First-principles data

tetragonal LaAu3In4 [P4/mmm] / PBEsol + spin-orbit coupling / superconducting temperature at other mu star (0.10): 0.82 K / superconducting temperature at other mu star (0.16): 0.24 K
monoclinic SrGeSe3 [P21/c] / r2SCAN+rVV10 / field gradient Vzz (Sr): 3.05 ×10²¹ V/m² / field gradient's asymmetry (Sr): 0.43 / quadrupole coupling size (Sr): 22.5 MHz / highest NQR line (Sr): 3.69 MHz / field gradient Vzz (Ge): -5.82 ×10²¹ V/m² / field gradient's asymmetry (Ge): 0.29
monoclinic B3AsO6 [C2] / r2SCAN shifted to the HSE06 gap / onset of direct absorption at 1 per μm: 6.47 eV / calculated onset above band gap: 0.32 eV / onset of direct absorption at 10 per μm: 6.57 eV / direct absorption at 589 nm: 0.00 per μm / efficiency of an ideal solar cell 0.5 μm thick by direct absorption: 0.0 %
tetragonal Sr2Ca5Mg [I4/mmm] / r2SCAN / field gradient Vzz (Sr): -1.82 ×10²¹ V/m² / field gradient's asymmetry (Sr): 0.00 / quadrupole coupling size (Sr): 13.4 MHz / highest NQR line (Sr): 2.23 MHz
orthorhombic TiNb14Mo [Cmmm] / r2SCAN / density: 8.43 g/cm³
monoclinic La2ZnMnO6 [C2/m] / r2SCAN+U / mean Bader charge (La): 2.16 e / mean Bader charge (Zn): 1.39 e / mean Bader charge (Mn): 1.98 e / mean Bader charge (O): -1.28 e
Ag4AsSe5 [I4] / r2SCAN / reflectance (450 nm): 44 % / reflectance (550 nm): 35 % / reflectance (633 nm): 32 % / reflectance (650 nm): 32 %
wolframite InTaO4 [P2/c], Ca-on-In substitution (CaIn), substitution level 1/4 / PBEsol / substitution energy: -1.27 eV